Computed values

| crystal | symmetry | theory | result |
|---|---|---|---|
| delta-TaN | - | DFT (r2SCAN) | unit cell volume (8 atoms) 85.44 Å³ |
| Hf<sub>2</sub>In<sub>2</sub>O<sub>7</sub> | C2/m | DFT-PBEsol | unit cell volume 328.9 Å³; number of atoms in the cell 22 |
| PaAg<sub>2</sub>Cs<sub>2</sub>Te<sub>4</sub> | C2/m | r²SCAN+rVV10 | unit cell volume (Z = 2) 636.8 Å³ |
| BeHgMgS<sub>3</sub> | Imm2 | DFT (r2SCAN) | unit cell volume 247.3 Å³; number of formula units Z 2; volume per atom 20.61 Å³ |
| Ni5Au3 | I4/mmm | DFT-PBE | unit cell volume 217.6 Å³; number of atoms in the cell 16 |
| La<sub>6</sub>Ge<sub>2</sub>Se<sub>3</sub>S | C2 | hybrid DFT (HSE06) | unit cell volume 688.4 Å³; number of formula units Z 2 |
| ZrSe<sub>2</sub> | P4<sub>2</sub>/nmc | PW91 | unit cell volume 145.0 Å³; number of formula units Z 2 |
| LaAuN | P4/nmm | DFT (r2SCAN) | unit cell volume (6 atoms) 110.3 Å³ |
| ordered ZrRhIn<sub>0.5</sub>Ga<sub>0.5</sub> | Amm2 | DFT-PBEsol | unit cell volume (12 atoms) 207.8 Å³ |
| MgPtPdGa | Pmmm | DFT (r2SCAN) | unit cell volume 59.74 Å³; number of formula units Z 1 |
| Al<sub>35</sub>EuON<sub>35</sub> | P3m1 | PBE0 | unit cell volume 761.8 Å³; number of formula units Z 1 |
| Mn<sub>2</sub>SiO<sub>4</sub> olivine | - | hybrid DFT (HSE06) | unit cell volume 325.1 Å³; number of formula units Z 4 |
| Al<sub>5</sub>NiY<sub>3</sub> | P-62m | DFT (r2SCAN) | unit cell volume 180.3 Å³; number of formula units Z 1; volume per atom 20.03 Å³ |
| VZr | P4/nmm | HSE03 | unit cell volume 72.64 Å³; number of atoms in the cell 4 |
| AgNb | P4/mmm | AM05 | unit cell volume 33.47 Å³; number of formula units Z 1 |
| TcTaO<sub>4</sub> | I4<sub>1</sub>md | DFT (r2SCAN) | unit cell volume 272.2 Å³; number of formula units Z 4 |
| CuNa<sub>2</sub>CsO<sub>2</sub> | I4/mmm | r²SCAN+rVV10 | unit cell volume (12 atoms) 207.4 Å³ |
| RbBS<sub>2</sub> | R-3c | DFT (r2SCAN) | unit cell volume (hexagonal axes, Z = 18) 1984 Å³; volume per atom 27.55 Å³ |
| TaSnO<sub>3</sub> | C2 | DFT (r2SCAN) | unit cell volume (20 atoms) 334.0 Å³ |
| TaHf<sub>3</sub>CN<sub>3</sub> | Pm-3m | DFT (r2SCAN) | unit cell volume 91.84 Å³; number of atoms in the cell 8 |
| CoFeZr | Imma | DFT (r2SCAN) | unit cell volume 172.9 Å³; number of atoms in the cell 12 |
| SnIrSr | P4/nmm | HISS | unit cell volume (Z = 2) 152.6 Å³; volume per atom 25.43 Å³ |
| ordered Sn<sub>0.5</sub>Si<sub>1.5</sub>GeC | Pm | DFT (r2SCAN) | unit cell volume (8 atoms) 125.1 Å³; volume per atom 15.63 Å³ |
| PtMnSb | P4<sub>2</sub>/mmc | DFT-PBEsol | unit cell volume 118.9 Å³; number of formula units Z 2 |
| hexagonal FeGe | - | DFT-PBE | unit cell volume (6 atoms) 86.64 Å³; volume per atom 14.44 Å³ |
| MgNa<sub>2</sub>GeS<sub>4</sub> | Pc | DFT (r2SCAN) | unit cell volume (16 atoms) 391.2 Å³ |
| Sc<sub>8</sub>AsPS<sub>4</sub> | Amm2 | MACE-MPA-0 (machine-learned potential) | unit cell volume 532.6 Å³; number of atoms in the cell 28 |
| Cu<sub>2</sub>Mn<sub>3</sub>O<sub>5</sub> | R-3m | DFT-PBE | unit cell volume (hexagonal axes) 311.3 Å³; number of formula units Z 3 |
| Ca2Au8Zn3Ga | C222 | DFT (r2SCAN) | unit cell volume 513.2 Å³; number of atoms in the cell 28 |
| Sc<sub>2</sub>SeO | R-3m | r²SCAN+D3(BJ) | unit cell volume (hexagonal axes, Z = 3) 180.9 Å³ |
| Al<sub>4</sub>GaBN<sub>6</sub> | P3m1 | DFT-PBEsol | unit cell volume (12 atoms) 118.7 Å³ |
| ZrNb2CN2 | I4/mmm | MACE-MPA-0 (machine-learned potential) | unit cell volume 139.8 Å³; number of atoms in the cell 12 |